Simulation summary

According to r²SCAN, ScPd6Au5 [Immm, #71] has a plasma frequency of 4.29 eV, a root-mean-square Fermi velocity of 6.62 ×10⁵ m/s, a ρλ of 18.9 ×10⁻¹⁶ Ω m², a ħω_p,min of 3.90 eV, a largest principal plasma frequency of 4.56 eV and a ρ × λ (best axis) of 16.7 ×10⁻¹⁶ Ω m².

According to HSE06 with spin–orbit coupling, positive charge carriers (holes) in β-Ag2CdI4 [I-42m, #121] has a thermoelectric power at 900 K and a carrier density of 1e+18 cm⁻³ of 683 μV/K, a thermoelectric power at 900 K and a carrier density of 1e+19 cm⁻³ of 485 μV/K, a thermoelectric power at 900 K and a carrier density of 1e+20 cm⁻³ of 291 μV/K and a thermoelectric power at 900 K and a carrier density of 1e+21 cm⁻³ of 120 μV/K.

According to r2SCAN+rVV10, cubic CuBr(110) on half-Heusler YPtSb(110) has a work of separation of 1.15 J m-2, a minimum distance across the interface d_min of 2.47 Å and an interfacial dipole of 1.23 eV.

At the r2SCAN+rVV10 level, ZrTc2Zn [Fm-3m] shows a modulus of elasticity in shear of 53 GPa and a modulus of elasticity of 146 GPa.

According to r²SCAN, K3SbO3 [P213, #198] has a r²SCAN energy gap without spin-orbit interaction of 3.71 eV.

At the r²SCAN level, TiPd7 [Fm-3m] (at 3 GPa) shows a cell parameter a of 7.777 Å, a ρ of 11.19 g/cc, an average nearest-neighbor distance of 2.750 Å and a ⟨dNN⟩ (Ti site, 12-fold coordination) of 2.750 Å.

At the r2SCAN+rVV10 level, YFe [P63/mmc, #194] shows a monolayer thickness t (top to bottom atomic plane) of 3.69 Å, a single-layer strain on separation from the parent crystal of 1.2 %, a bulk interlayer spacing of 7.15 Å and a shortest distance between atoms in adjacent layers of 3.95 Å.

According to r2SCAN+rVV10, CuSn2Bi3 [Imm2] has a magnetization M of 0.00 μB per atom.

According to HSE, ZrPdAuIn [F-43m] (+2% biaxial strain in the (111) plane) has a calculated energy band gap of 0.00 eV.

At the r²SCAN level, In2Rh2O7 [Fd-3m, #227] shows an oxygen 2p occupation number per atom of 4.8 and a normalized first moment of the occupied O 2p projected density of states about EF of -3.84 eV.

According to r2SCAN+rVV10, In2TeS4 [I4/m, #87] has a maximum acousto-optic figure of merit M2 for longitudinal waves of 191.00 10⁻¹⁵ s³/kg, a highest value of the Brillouin figure n⁷p²/(ρv) of 4685.6 10⁻⁹ m² s/kg, a dn_avg/dP of 58.32 10⁻³ per GPa and a max. stress optical coefficient (SOC) of 51.49 per TPa.

According to r2SCAN+rVV10 with HSE06 band edges, the tetragonal ZnSiAs2(100)/cubic Si(110) interface, lattice match 3 has a ΔEv (film relative to the substrate) of -0.123 eV and a ΔEc (film relative to the substrate) of 0.455 eV.